According to DFT (r2SCAN), Cu2MnS3 in No. 36 has a volume of 18.2 Å³/atom. At the DFT (r2SCAN) level, Cu6SnO8 in No. 225 shows a nearest neighbours (Cu–O) of 1.92 Å and a nearest neighbours (Sn–O) of 2.21 Å. According to DFT (r2SCAN), Hf5Al2C3 in No. 166 has a thermal expansion at 300 K (a) of 6.4 ppm/K, a thermal expansion at 300 K (b) of 6.4 ppm/K and a thermal expansion at 300 K (c) of 7.4 ppm/K. According to r2SCAN+rVV10, Nb6NiBi2 in No. 189 (at the lattice parameters of Mn6NiBi2) has a density of states within about 0.2 eV of the Fermi level of 0.774 states/eV per atom. According to DFT (r2SCAN), monoclinic V6C5 in No. 12 has a resistivity times mean free path along worst axis of 15.6 ×10⁻¹⁶ Ω m². According to DFT-PBEsol, Au2CuGa in No. 225 has a volume of 15.1 Å³/atom. According to hybrid DFT (HSE06), LiCmTe2 in R-3m has a theoretical least direct gap of 1.85 eV and a theoretical band gap with spin-orbit coupling of 1.22 eV. At the DFT (r2SCAN) level, Ta3NbV4O20 in Pm shows a density of 4.18 g/cm³, an energy above competing phases of 0 meV/atom and a cohesive energy of 6.56 eV/atom. According to DFT (r2SCAN), AgAl5S8 in F-43m has a r2SCAN gap without the coupling of 1.93 eV. According to DFT (r2SCAN), MgZr2Au2 in P4/mbm has a quadrupole coupling size (Zr) of 26.9 MHz and a highest NQR line (Zr) of 7.77 MHz. According to r2SCAN+rVV10, PbAl(OH)2F3 in No. 2 has an elastic constant (C44) of 25.3 GPa, an elastic constant (C55) of 17.5 GPa, an elastic constant (C66) of 19.7 GPa, an elastic constant (C14) of 0.5 GPa, an elastic constant (C15) of -4.0 GPa and an elastic constant (C16) of -15.3 GPa. At the r2SCAN+U and HSE06 level, Cr4OF11 in No. 3 shows an elastic constant (C46) of 4.7 GPa. According to PET-MAD-S 1.6 (machine-learned potential), HfTiZnGa in No. 119 has a lowest optical phonon at the zone centre (negative if imaginary) of 142.6 cm⁻¹. At the r2SCAN+rVV10 level, Cs2KAlP2 in Ibam shows an electrons per atom (filled shells, Cs 5p) of 5.9, a band centre from the valence band top (filled shells, Cs 5p) of -9.76 eV, an electrons per atom (filled shells, K 3p) of 6.0, a band centre from the valence band top (filled shells, K 3p) of -14.74 eV, an electrons per atom (filled shells, Al 3p) of 1.9 and an electrons per atom (filled shells, P 3p) of 4.5. According to hybrid DFT (HSE06), NaBa2CuO4 in P4/mmm has a theoretical band gap of 2.12 eV. At the r2SCAN+rVV10 level, TbPo in No. 225 shows a shear modulus of 16.8 GPa, a Young's modulus of 46.2 GPa, a Poisson ratio of 0.38, a density of 9.79 g/cm³, a hydrostatic bulk modulus of 62.2 GPa and a universal anisotropy index of 43.